Simulation summary

Compound & Space group & Case & Theory & Remark & Result & measured \\
\hline
AgHg2AlTe4 & #121 & negative charge carriers (e⁻) & r2SCAN + SOC & The undoped crystal's own electrons and holes change the coefficient by 10 μV/K or more up to 10¹⁸ per cm³ at 600 K and up to 10¹⁸ at 900 K, and the second set's often at heavier doping and lower temperature too. Those values hang on the gap, and on giving electrons and holes the same relaxation time. r2SCAN usually makes a gap too narrow. HSE06 gives these bands a gap of 0.74 eV & Seebeck coefficient at 600 K (doping 1e+18 per cm³) -221 μV/K; Seebeck coefficient at 600 K (doping 1e+19 per cm³) -102 μV/K & - \\
Ag2In2GeS6 & #9 & - & hybrid DFT (HSE06) & - & calculated band gap 2.1 eV & band gap 2.3 eV (monoclinic) \\
diamond cubic Si & Fd-3m & Al on Si's site next to Sn on Si's site & hybrid DFT (HSE06) & Al_Si–Sn_Si(+1) may not be converged; Al_Si–Sn_Si(0) may not be converged; at or just beyond a band edge in HSE06 & transition level above valence band (+1/0) -0.04 eV; transition level below conduction band (+1/0) 1.18 eV & - \\
Sr2InNbO6 & #14 & indium antisite on the strontium site (In_Sr), under the most favorable growth conditions for the defect & r2SCAN with HSE06 band edges & - & formation energy with Fermi level at valence band top (charge +1) -2.09 eV; formation energy with Fermi level at valence band top (charge 0) 1.75 eV; formation energy with Fermi level at valence band top (charge -1) 5.01 eV & - \\